Calculated properties

With DFT (PBEsol), we obtain for Ni7Al (I4/mmm) a unit cell volume of 169.9 Å³ and a number of formula units Z of 2.

Calculations on LuMgNO (P4/mmm) with DFT (PBEsol) yield a unit cell volume (4 atoms) of 47.01 Å³.

Calculations on MgB2O4 (Pbcn) with r2SCAN+rVV10 yield a unit cell volume (28 atoms) of 267.4 Å³.

With DFT (r2SCAN), we obtain for Fe2ScSiC (Cmcm) a unit cell volume (Z = 4) of 239.3 Å³ and a volume per atom of 11.96 Å³.

Calculations on BeZn3Se4 (P-43m) with DFT (r2SCAN) yield a unit cell volume (8 atoms) of 170.1 Å³.

With PET-MAD-S 1.6 (machine-learned potential), we obtain for CaSr3S4 (Pm-3m) a unit cell volume of 212.9 Å³, a number of formula units Z of 1 and a volume per atom of 26.62 Å³.

Calculations on COTe (R3m) with PBEsol+D3(BJ) yield a unit cell volume (hexagonal axes, 9 atoms) of 216.2 Å³.

With DFT (r2SCAN), we obtain for alpha-Ca(BH4)2 (Fddd) a unit cell volume (88 atoms) of 834.2 Å³.

Calculations on PdCaSi2 (Cmcm) with DFT (r2SCAN) yield a unit cell volume (Z = 4) of 296.5 Å³.

Calculations on V5MnO12 (C2) with r2SCAN+U yield a unit cell volume (36 atoms) of 492.8 Å³.

Calculations on MgCu2SiS2TeSe (P1) with DFT (PBEsol) yield a unit cell volume (8 atoms) of 168.3 Å³.

With PET-OMat-S (machine-learned potential), we obtain for Al2GaP3 (Pmn21) a unit cell volume (12 atoms) of 250.5 Å³.